First-principles data

crystal	symmetry	theory	high-frequency dielectric constant (HSE06)
SrBi2O6	P-31m	HSE06, on the structure from r²SCAN	3.84